crystal  symmetry  theory  E_f [eV/atom]
CuAsTeSe  P21/m  r2SCAN+rVV10  -0.10